| compound | space group | theory | conventional cell volume [Å³] | number of formula units Z | volume per atom [Å³] |
|---|---|---|---|---|---|
| Cd₂SeTe | P4/nmm | DFT (LDA) | 193.5 | 2 | 24.19 |
| MgZr8 | I4/mmm | DFT (r2SCAN) | 416.9 | 2 | 23.16 |